1. TiMn4Al3 (R-3m): DFT-r2SCAN largest atomic moment 3.37 μB, magnetisation 1.14 T, size of the spin polarisation at Fermi level 10 %